Simulation summary

Crystal	Symmetry	Functional	Remark	Result
KMnRuBr₆	#149	r²SCAN+U+rVV10	-	unit-cell volume (Z = 1) 275.8 Å³
BaLaCdNbO₆	#1	r2SCAN	-	unit cell volume (Z = 1) 144.2 Å³
Cs₂TaSI₅	#107	r²SCAN+rVV10+SOC	-	conventional cell volume 725.5 Å³; number of atoms in the cell 18; volume per atom 40.30 Å³
Ca₂AgAs	#225	r2SCAN	-	volume of the unit cell 384.0 Å³; number of formula units Z 4
K₅BaSrSb₃	#119	PET-MAD-S 1.6 (machine-learned potential)	-	cell volume 864.3 Å³; number of formula units Z 2; volume per atom 43.21 Å³
CsHBr2	C2/m	r2SCAN	-	unit-cell volume (Z = 2) 262.1 Å³
V₂Pt₃Zn	#123	r²SCAN-L	-	cell volume V 86.12 Å³; number of formula units Z 1
YNbN2	R-3m	PBEsol	-	unit cell volume (hexagonal axes) 143.7 Å³; number of atoms in the cell 12
Sr₂CuF₆	#4	r2SCAN	-	cell volume (18 atoms) 271.3 Å³
HgF	#139	PET-OMATPES (a learned potential that was trained on r²SCAN), at its own relaxed structure and not DFT's	-	volume of the unit cell (8 atoms) 147.0 Å³; volume per atom 18.37 Å³
LaSc₂NSe₂	#164	HSE06	-	conventional cell volume 113.3 Å³; number of formula units Z 1
NpI₃	#176	SevenNet-0+D3(BJ) (machine-learned potential)	-	cell volume V (Z = 2) 285.8 Å³
WPtNi	Imm2	PBE	-	cell volume V (6 atoms) 84.21 Å³
RuRh2In	Fm-3m	MACE-MPA-0 (machine-learned potential)	-	unit cell volume (16 atoms) 254.0 Å³; volume per atom 15.88 Å³
Y-124 (Ba₂YCu₄O₈)	-	PBEsol	-	conventional cell volume 394.5 Å³; number of atoms in the cell 30; volume per atom 13.15 Å³
GaB3N4	Imm2	GFN1-xTB (tight binding)	doubtful: it relaxed to a cell whose proportions differ from the given one's by over 8%	conventional cell volume 187.7 Å³; number of atoms in the cell 16
Ru₂CoCuAl₄	#99	PBEsol	-	unit-cell volume (8 atoms) 101.4 Å³
Sc₂(SeO₃)₃	#176	r²SCAN+rVV10	-	volume of the conventional unit cell 424.2 Å³; number of atoms in the cell 28; volume per atom 15.15 Å³
Ti2MoNi	Fm-3m	LAK	-	conventional cell volume (Z = 4) 241.3 Å³
Ba₂Ca₂Ag₄Te₃SF₄	#107	PBEsol	-	unit-cell volume (Z = 2) 678.1 Å³; volume per atom 21.19 Å³
Y₆Zn₅Si	#65	r2SCAN	-	conventional cell volume 537.1 Å³; number of formula units Z 2; volume per atom 22.38 Å³
VCuZn₆	#123	HISS	-	cell volume V 110.0 Å³; number of atoms in the cell 8; volume per atom 13.75 Å³
AlZrZn2	P4/mmm	r2SCAN	-	volume of the conventional unit cell 66.16 Å³; number of formula units Z 1; volume per atom 16.54 Å³
Sc₂CuAgSn₂	#156	r2SCAN	-	unit cell volume (6 atoms) 121.9 Å³
NiAs-type TiSb	-	PBEsol	-	volume of the unit cell (4 atoms) 85.35 Å³
YOF	#194	HSE06	-	volume of the conventional unit cell 164.2 Å³; number of atoms in the cell 12
Ga2GeS	I-42d	PET-MAD-S 1.6 (machine-learned potential)	-	unit cell volume (16 atoms) 353.9 Å³
RuGaGe	#216	vdW-DF3-opt2	-	volume of the unit cell 202.6 Å³; number of atoms in the cell 12
Mn₂Fe₅	#2	MEAM (force field)	-	volume of the unit cell 166.6 Å³; number of atoms in the cell 14
InAsSSe₂	#156	rev-vdW-DF2	-	cell volume (Z = 1) 117.6 Å³
LiAs₄O₆Cl	#166	r²SCAN+rVV10	-	cell volume V (hexagonal axes) 636.5 Å³; number of formula units Z 3
IrRhCdGa	#216	LDA+SOC	-	unit cell volume 230.9 Å³; number of formula units Z 4